Computed values

r2SCAN+rVV10 predicts that Bi₂Eu₄O (I4/mmm) has a main component Vzz of the EFG tensor at Bi of -8.71 ×10²¹ V/m², a quadrupole asymmetry parameter for bismuth of 0.00, an absolute value of eQV_zz/h at the bismuth nucleus of 88.8 MHz, a max. NQR freq. (Bi) of 14.8 MHz, a main component Vzz of the EFG tensor at O of 3.68 ×10²¹ V/m² and a quadrupole asymmetry parameter for oxygen of 0.00.